First-principles data

compound, space group, functional, net moment [μB/atom]
orthorhombic Ce2Rh3Si5, Ibam, DFT (PBE), 0.00
trigonal Na3PtAu11Pb3, P3m1, DFT (r2SCAN), 0.00
LaRh3Ga2, P6/mmm, DFT (PBEsol), 0.00
monoclinic Sc2(CN2)3, C2/m, DFT (r2SCAN), 0.00
hexagonal LiNiAl2, P63/mmc, DFT (r2SCAN), 0.00
orthorhombic C2N2S, Fmm2, r²SCAN+D4, 0.00
hexagonal ScMn6Ge4Sb2, P6/mmm, DFT (r2SCAN), 0.00
Bi2NiTiO6, P21/c, r²SCAN+U, 0.00
cubic CsGaH4, F-43m, DFT (r2SCAN), 0.00
orthorhombic BaHgO2, P21212, DFT (PBEsol), 0.00
β-BeO, -, r²SCAN0, 0.00
trigonal Zn2AlPS2, P3m1, r²SCAN+rVV10, 0.00